Calculated properties

r2SCAN, intrinsic part, bands filled at 300 K predicts that AlNaZn (Pnma, no. 62) has an intrinsic spin Hall conductivity calculated with r²SCAN of 65 ħ/e S/cm and a SHC for spin along the spin-current direction (r2SCAN) of 50 ħ/e S/cm.